{"formula": "monoclinic Ta3SnGe5", "sg": "C2, No. 5", "xc": "HSE06 hybrid DFT", "volume of the conventional unit cell [Å³]": 301.2, "number of formula units Z": 2}
{"formula": "cubic nickel (Ni)", "sg": "Fm-3m, No. 225", "xc": "GGA-PBE", "volume of the conventional unit cell (4 atoms) [Å³]": 43.34}
{"formula": "tetragonal Ba2Cu2NiO2Se2", "sg": "I4/mmm, No. 139", "xc": "SevenNet-l3i5 (machine-learned potential)", "volume of the conventional unit cell (18 atoms) [Å³]": 341.0}
{"formula": "monoclinic RbTlO", "sg": "C2/m, No. 12", "xc": "GGA-PBEsol", "volume of the conventional unit cell (12 atoms) [Å³]": 300.5, "volume per atom [Å³]": 25.04}
{"formula": "tetragonal barium hydride iodide (BaHI)", "sg": "P4/nmm, No. 129", "xc": "r2SCAN meta-GGA", "volume of the conventional unit cell [Å³]": 175.3, "number of formula units Z": 2, "volume per atom [Å³]": 29.21}
{"formula": "K4PtO5", "sg": "C2", "xc": "r2SCAN meta-GGA", "volume of the conventional unit cell [Å³]": 349.6, "number of atoms in the cell": 20, "volume per atom [Å³]": 17.48}
{"formula": "monoclinic MnCoP8", "sg": "C2/c, No. 15", "xc": "GGA-PBEsol", "volume of the conventional unit cell (Z = 4) [Å³]": 572.8, "volume per atom [Å³]": 14.32}
{"formula": "orthorhombic Hf3MoCN3", "sg": "Amm2, No. 38", "xc": "HISS+SOC", "volume of the conventional unit cell (16 atoms) [Å³]": 181.5}
{"formula": "monoclinic Tl6PSbO6", "sg": "Cm, No. 8", "xc": "GGA-PBE", "volume of the conventional unit cell [Å³]": 701.3, "number of formula units Z": 2}
{"formula": "trigonal TiAs2O6Br2", "sg": "P-3, No. 147", "xc": "r2SCAN+D3(BJ)", "volume of the conventional unit cell [Å³]": 182.1, "number of atoms in the cell": 11}
{"formula": "B1 germanium carbide", "xc": "GGA-PBE", "volume of the conventional unit cell [Å³]": 84.73, "number of atoms in the cell": 8, "volume per atom [Å³]": 10.59}
{"formula": "orthorhombic BiMgO(BO3)", "sg": "Pnma, No. 62", "xc": "r2SCAN+rVV10", "volume of the conventional unit cell [Å³]": 341.3, "number of formula units Z": 4, "volume per atom [Å³]": 12.19}
{"formula": "β-plumbic oxide", "xc": "GGA-PBEsol", "volume of the conventional unit cell [Å³]": 85.37, "number of atoms in the cell": 6}
{"formula": "orthorhombic chromium(III) phosphide (CrP)", "sg": "Cmcm, No. 63", "xc": "GGA-PBEsol", "volume of the conventional unit cell [Å³]": 91.79, "number of atoms in the cell": 8}
{"formula": "trigonal BaSr2Al2MoO9", "sg": "P-3m1, No. 164", "xc": "GGA-PBEsol", "volume of the conventional unit cell [Å³]": 173.0, "number of atoms in the cell": 15, "volume per atom [Å³]": 11.53}
{"formula": "tetragonal TiAgAl5", "sg": "P4/mmm, No. 123", "xc": "SG4", "volume of the conventional unit cell [Å³]": 117.6, "number of atoms in the cell": 7}
{"formula": "orthorhombic Gd2GeB2O8", "sg": "Pbcn, No. 60", "xc": "r2SCAN meta-GGA", "volume of the conventional unit cell (Z = 4) [Å³]": 558.0}
{"formula": "tetragonal VCr5Sn2", "sg": "P-4m2, No. 115", "xc": "r2SCAN meta-GGA", "volume of the conventional unit cell [Å³]": 109.2, "number of formula units Z": 1, "volume per atom [Å³]": 13.65}
{"formula": "monoclinic Al4As2PSb", "sg": "Pm, No. 6", "xc": "GGA-PBE", "volume of the conventional unit cell [Å³]": 195.2, "number of formula units Z": 1}
{"formula": "tetragonal Rb3KS2", "sg": "P-4m2, No. 115", "xc": "r2SCAN+rVV10", "volume of the conventional unit cell [Å³]": 221.8, "number of formula units Z": 1}
{"formula": "triclinic C12H14Cl2N2O8", "sg": "P-1, No. 2", "xc": "r2SCAN+D3(BJ)", "volume of the conventional unit cell (Z = 1) [Å³]": 375.2}
{"formula": "tetragonal Au2Cu", "sg": "I4/mmm, No. 139", "xc": "HISS", "volume of the conventional unit cell [Å³]": 94.23, "number of atoms in the cell": 6}
{"formula": "rhombohedral molybdenum(III) bromide (MoBr3)", "sg": "R-3c, No. 167", "xc": "PBE0", "remark": "not the ground state", "volume of the conventional unit cell (hexagonal axes) [Å³]": 651.0, "number of atoms in the cell": 24}
{"formula": "monoclinic NiRuGe2", "sg": "P2_1/m, No. 11", "xc": "HSE06 hybrid DFT", "volume of the conventional unit cell (8 atoms) [Å³]": 108.4}
{"formula": "triclinic CuAg3Hg2Sn2S4Se4", "sg": "P1, No. 1", "xc": "GAM", "volume of the conventional unit cell (16 atoms) [Å³]": 448.2}
{"formula": "trigonal Zr13Hg6N8", "sg": "P-3m1, No. 164", "xc": "GGA-PBEsol", "volume of the conventional unit cell (27 atoms) [Å³]": 428.8}
{"formula": "trigonal CdZn2Se2Te", "sg": "P3m1, No. 156", "xc": "GGA-PBEsol", "volume of the conventional unit cell [Å³]": 156.7, "number of formula units Z": 1}
{"formula": "tetragonal PbZnSTe", "sg": "I-4m2, No. 119", "xc": "HSE06 hybrid DFT", "volume of the conventional unit cell (Z = 4) [Å³]": 419.2}
{"formula": "orthorhombic CoPdPAs", "sg": "Pmm2, No. 25", "xc": "SevenNet-l3i5 (machine-learned potential)", "remark": "doubtful: it relaxed to a cell whose proportions differ from the given one's by over 8%", "volume of the conventional unit cell [Å³]": 118.1, "number of atoms in the cell": 8}
{"formula": "tetragonal BaClBr", "sg": "P4/nmm, No. 129", "xc": "GGA-PBEsol", "volume of the conventional unit cell [Å³]": 203.6, "number of formula units Z": 2, "volume per atom [Å³]": 33.93}
{"formula": "rhombohedral TiTaRe2Mo4", "sg": "R-3m, No. 166", "xc": "GGA-PBEsol", "volume of the conventional unit cell (hexagonal axes, Z = 3) [Å³]": 367.0}
{"formula": "rhombohedral ScInO3", "sg": "R-3, No. 148", "xc": "MACE-MPA-0+D3(BJ) (machine-learned potential)", "volume of the conventional unit cell (hexagonal axes, 30 atoms) [Å³]": 372.0}